Simulation summary

| Formula | Space group | System | Functional | Remark | Result |
|---|---|---|---|---|---|
| amorphous Zr2Al2O7 | - | Si on O's site, mean over sites | HSE06 hybrid DFT | this method failed its lab check; a learned potential made the glass | (2+/+) CTL above the VBM 4.23 eV; (2+/+) CTL below the CBM 1.04 eV; (+/0) CTL above the VBM 3.68 eV; (+/0) CTL below the CBM 1.60 eV; (0/-) CTL above the VBM 4.57 eV; (0/-) CTL below the CBM 0.70 eV |
| cesium thulium sulfide CsTmS<sub>2</sub> | R-3m | interstitial Cs (Cs<sub>i</sub>) | DD-RSH-CAM | 4f levels left out | (+/0) CTL above the VBM 3.63 eV; (+/0) CTL below the CBM 0.05 eV |